PET-OMat-S (machine-learned potential) gives Au2InGaSeTe3 [P1] (at 6 GPa) a V/N of 26 A^3/atom.
PBEsol predicts that Hf₂Pt₂Co₂ZnGa [P4̄m2] (at 6 GPa) has a V/N of 14 A^3/atom.
PET-OMAD-S (machine-learned potential) predicts that MgZrPt₄Ga₂ [Amm2] (biaxially strained by +3% in the (001) plane) has a V/N of 17 A^3/atom.
r2SCAN+U predicts that YTiF₆ [Immm] has a V/N of 18 A^3/atom.
r2SCAN gives SrZnOTe [P6₃mc] a V/N of 23 A^3/atom.
r2SCAN+rVV10 predicts that NaBaYCl₆ [P3̄1c] has a V/N of 30 A^3/atom.
rVV10 gives BeTe [R3̄m] a V/N of 24 A^3/atom.
OFR2 gives CaY₃ [P6̄m2] a V/N of 34 A^3/atom.